Simulation summary

| formula | symmetry | system | functional | lattice thermal conductivity within one 100 nm grain (a) [W/(m K)] | lattice thermal conductivity within one 100 nm grain (b) [W/(m K)] | lattice thermal conductivity within one 100 nm grain (c) [W/(m K)] |
|---|---|---|---|---|---|---|
| Ba<sub>2</sub>Ge | Pnma, no. 62 | T = 600 K | r²SCAN | 0.42 | 0.42 | 0.43 |